DFT results

According to DFT-r2SCAN, Al5Pd4Ti (P4/mmm) (T/K = 600) (remark: metallic, and in good metals electrons carry most of the heat; the lattice part leaves out scattering by electrons, so may be too high) has a lattice thermal conductivity (a) of 2.0 W/(m K), a lattice thermal conductivity (b) of 2.0 W/(m K) and a lattice thermal conductivity (c) of 1.3 W/(m K).
According to DFT-r2SCAN, Be2SeS (P-4m2) (T/K = 300) has a lattice thermal conductivity (a) of 86 W/(m K), a lattice thermal conductivity (b) of 86 W/(m K) and a lattice thermal conductivity (c) of 62 W/(m K).
At the DFT-r2SCAN level, CaGe4O9 (C2) (T/K = 600) shows a lattice thermal conductivity (a) of 2.4 W/(m K), a lattice thermal conductivity (b) of 1.8 W/(m K) and a lattice thermal conductivity (c) of 4.3 W/(m K).
At the DFT-r2SCAN level, Ba2BO3Br (P-3m1) (T/K = 300) shows a lattice thermal conductivity of 1.8 W/(m K), an isotopically pure lattice thermal conductivity of 1.8 W/(m K), a lattice thermal conductivity in 100 nm grains of 1.3 W/(m K), a lattice thermal diffusivity of 1.2 mm²/s, an isochoric heat capacity of 1.53 MJ/(m³ K) and a heat capacity weighted anharmonic linewidth percent of frequency of 2.9.
At the r2SCAN+rVV10 level, Ag3Ho2CsTe5 (Cmcm) (T/K = 300) shows a lattice thermal conductivity of 0.73 W/(m K), an isotopically pure lattice thermal conductivity of 0.73 W/(m K), a lattice thermal conductivity in 100 nm grains of 0.57 W/(m K), a lattice thermal diffusivity of 0.55 mm²/s, an isochoric heat capacity of 1.33 MJ/(m³ K) and a heat capacity weighted anharmonic linewidth percent of frequency of 5.5.
According to DFT-r2SCAN, Ce2N2Se (P-3m1) (T/K = 300) has a lattice thermal conductivity (a) of 14 W/(m K), a lattice thermal conductivity (b) of 14 W/(m K) and a lattice thermal conductivity (c) of 9.1 W/(m K).
At the DFT-r2SCAN level, Y2HfO5 (Pnma) (at 600 K) shows a lattice thermal conductivity (a) of 2.3 W/(m K), a lattice thermal conductivity (b) of 4.7 W/(m K) and a lattice thermal conductivity (c) of 2.6 W/(m K).
At the DFT-r2SCAN level, PtCa3O6 (R-3) (T/K = 600) (remark: metallic, and in good metals electrons carry most of the heat; the lattice part leaves out scattering by electrons, so may be too high) shows a lattice thermal conductivity (a) of 3.4 W/(m K), a lattice thermal conductivity (b) of 3.4 W/(m K) and a lattice thermal conductivity (c) of 3.1 W/(m K).
According to r2SCAN+U, ZnNi4O5 (Immm) (at 600 K) has a lattice thermal conductivity of 10 W/(m K), an isotopically pure lattice thermal conductivity of 10 W/(m K), a lattice thermal conductivity in 100 nm grains of 5.9 W/(m K), a lattice thermal diffusivity of 2.4 mm²/s, an isochoric heat capacity of 4.24 MJ/(m³ K) and a heat capacity weighted anharmonic linewidth percent of frequency of 5.1.
According to DFT-r2SCAN, CrScS3 (R-3) (T/K = 600) has a lattice thermal conductivity (a) of 4.3 W/(m K), a lattice thermal conductivity (b) of 4.3 W/(m K) and a lattice thermal conductivity (c) of 5.2 W/(m K).
At the r2SCAN+U level, Ni5Sr6O15 (R32) (T/K = 300) shows a lattice thermal conductivity of 2.2 W/(m K), an isotopically pure lattice thermal conductivity of 2.2 W/(m K), a lattice thermal conductivity in 100 nm grains of 1.9 W/(m K), a lattice thermal diffusivity of 0.85 mm²/s, an isochoric heat capacity of 2.62 MJ/(m³ K) and a heat capacity weighted anharmonic linewidth percent of frequency of 3.6.
According to r2SCAN+U, FeNi2BiO6 (R3) (T/K = 600) has a lattice thermal conductivity of 4.5 W/(m K), an isotopically pure lattice thermal conductivity of 4.5 W/(m K), a lattice thermal conductivity in 100 nm grains of 3.0 W/(m K), a lattice thermal diffusivity of 1.3 mm²/s, an isochoric heat capacity of 3.54 MJ/(m³ K) and a heat capacity weighted anharmonic linewidth percent of frequency of 3.5.
In the lab, AlAs (F-43m) shows a thermal conductivity of 84 W/(m K) (bulk, approximate value). According to DFT-r2SCAN, wurtzite AlAs (P6_3mc) (T/K = 300) has a lattice thermal conductivity (a) of 86 W/(m K), a lattice thermal conductivity (b) of 86 W/(m K) and a lattice thermal conductivity (c) of 85 W/(m K).
At the DFT-r2SCAN level, Sr2Sb2O5 (Pnma) (T/K = 300) shows a lattice thermal conductivity (a) of 1.5 W/(m K), a lattice thermal conductivity (b) of 4.0 W/(m K) and a lattice thermal conductivity (c) of 3.5 W/(m K).
According to DFT-r2SCAN, MnCuSbS4 (Imma) (T/K = 300) (remark: metallic, and in good metals electrons carry most of the heat; the lattice part leaves out scattering by electrons, so may be too high) has a lattice thermal conductivity (a) of 3.7 W/(m K), a lattice thermal conductivity (b) of 4.3 W/(m K) and a lattice thermal conductivity (c) of 3.6 W/(m K).
According to DFT-r2SCAN, GaNbO4 (Pnc2) (at 600 K) has a lattice thermal conductivity of 3.0 W/(m K), an isotopically pure lattice thermal conductivity of 3.0 W/(m K), a lattice thermal conductivity in 100 nm grains of 2.6 W/(m K), a lattice thermal diffusivity of 0.84 mm²/s, an isochoric heat capacity of 3.57 MJ/(m³ K) and a heat capacity weighted anharmonic linewidth percent of frequency of 6.8.
At the DFT-r2SCAN level, BiSr3O3Cl3 (Pnma) (T/K = 300) shows a lattice thermal conductivity of 1.1 W/(m K), an isotopically pure lattice thermal conductivity of 1.1 W/(m K), a lattice thermal conductivity in 100 nm grains of 0.90 W/(m K), a lattice thermal diffusivity of 0.64 mm²/s, an isochoric heat capacity of 1.66 MJ/(m³ K) and a heat capacity weighted anharmonic linewidth percent of frequency of 3.4.
According to DFT-r2SCAN, Y5Gd11O24 (C2) (T/K = 600) has a lattice thermal conductivity (a) of 4.6 W/(m K), a lattice thermal conductivity (b) of 4.8 W/(m K) and a lattice thermal conductivity (c) of 4.8 W/(m K).
According to r2SCAN+rVV10, 4H-SnSe2 (P63mc) (at 600 K) has a lattice thermal conductivity (a) of 4.8 W/(m K), a lattice thermal conductivity (b) of 4.8 W/(m K) and a lattice thermal conductivity (c) of 0.74 W/(m K).
According to DFT-r2SCAN, Sc2SeS2 (Immm) (T/K = 300) has a lattice thermal conductivity (a) of 13 W/(m K), a lattice thermal conductivity (b) of 9.8 W/(m K) and a lattice thermal conductivity (c) of 7.7 W/(m K).
At the DFT-r2SCAN level, Ga2Ag2TeS3 (C2) (T/K = 300) shows a lattice thermal conductivity (a) of 0.67 W/(m K), a lattice thermal conductivity (b) of 0.57 W/(m K) and a lattice thermal conductivity (c) of 0.70 W/(m K).
At the r2SCAN+U level, CoO (R-3m) (at 600 K) shows a lattice thermal conductivity of 9.1 W/(m K), an isotopically pure lattice thermal conductivity of 9.1 W/(m K), a lattice thermal conductivity in 100 nm grains of 6.9 W/(m K), a lattice thermal diffusivity of 2.2 mm²/s, an isochoric heat capacity of 4.08 MJ/(m³ K) and a heat capacity weighted anharmonic linewidth percent of frequency of 5.9.
According to r2SCAN+U, MnMgF6 (R-3) (T/K = 300) has a lattice thermal conductivity (a) of 7.6 W/(m K), a lattice thermal conductivity (b) of 7.6 W/(m K) and a lattice thermal conductivity (c) of 10 W/(m K).
According to DFT-r2SCAN, 6H-perovskite ZnBa3Sb2O9 (T/K = 600) has a lattice thermal conductivity of 1.2 W/(m K), an isotopically pure lattice thermal conductivity of 1.2 W/(m K), a lattice thermal conductivity in 100 nm grains of 1.2 W/(m K), a lattice thermal diffusivity of 0.45 mm²/s, an isochoric heat capacity of 2.71 MJ/(m³ K) and a heat capacity weighted anharmonic linewidth percent of frequency of 8.0.
At the DFT-r2SCAN level, Ti2Mg2CaO7 (Cmc2_1) (T/K = 600) shows a lattice thermal conductivity of 2.7 W/(m K), an isotopically pure lattice thermal conductivity of 2.7 W/(m K), a lattice thermal conductivity in 100 nm grains of 2.5 W/(m K), a lattice thermal diffusivity of 0.76 mm²/s, an isochoric heat capacity of 3.61 MJ/(m³ K) and a heat capacity weighted anharmonic linewidth percent of frequency of 7.7.
At the r2SCAN+rVV10 level, RbHoSe2 (R-3m) (at 600 K) shows a lattice thermal conductivity (a) of 1.9 W/(m K), a lattice thermal conductivity (b) of 1.9 W/(m K) and a lattice thermal conductivity (c) of 1.1 W/(m K).
According to DFT-r2SCAN, Sr2NdTaO6 (P21/c) (at 300 K) has a lattice thermal conductivity (a) of 2.3 W/(m K), a lattice thermal conductivity (b) of 2.3 W/(m K) and a lattice thermal conductivity (c) of 2.2 W/(m K).
At the r2SCAN+rVV10 level, BaP4Te2 (Pnma) (T/K = 600) shows a lattice thermal conductivity of 1.1 W/(m K), an isotopically pure lattice thermal conductivity of 1.1 W/(m K), a lattice thermal conductivity in 100 nm grains of 1.0 W/(m K), a lattice thermal diffusivity of 0.76 mm²/s, an isochoric heat capacity of 1.47 MJ/(m³ K) and a heat capacity weighted anharmonic linewidth percent of frequency of 2.6.
At the DFT-r2SCAN level, FeKS2 (C2/c) (T/K = 300) shows a lattice thermal conductivity (a) of 1.0 W/(m K), a lattice thermal conductivity (b) of 0.56 W/(m K) and a lattice thermal conductivity (c) of 3.0 W/(m K).
At the DFT-r2SCAN level, CoPS (Pbca) (at 300 K) shows a lattice thermal conductivity of 39 W/(m K), an isotopically pure lattice thermal conductivity of 40 W/(m K), a lattice thermal conductivity in 100 nm grains of 21 W/(m K), a lattice thermal diffusivity of 16 mm²/s, an isochoric heat capacity of 2.53 MJ/(m³ K) and a heat capacity weighted anharmonic linewidth percent of frequency of 0.16.
At the DFT-r2SCAN level, Sc2Ba2O5 (Pbam) (T/K = 300) shows a lattice thermal conductivity of 4.2 W/(m K), an isotopically pure lattice thermal conductivity of 4.2 W/(m K), a lattice thermal conductivity in 100 nm grains of 3.0 W/(m K), a lattice thermal diffusivity of 1.9 mm²/s, an isochoric heat capacity of 2.20 MJ/(m³ K) and a heat capacity weighted anharmonic linewidth percent of frequency of 2.5.
At the DFT-r2SCAN level, monoclinic Al2SrO4 (T/K = 600) shows a lattice thermal conductivity of 1.9 W/(m K), an isotopically pure lattice thermal conductivity of 1.9 W/(m K), a lattice thermal conductivity in 100 nm grains of 1.7 W/(m K), a lattice thermal diffusivity of 0.69 mm²/s, an isochoric heat capacity of 2.71 MJ/(m³ K) and a heat capacity weighted anharmonic linewidth percent of frequency of 4.7.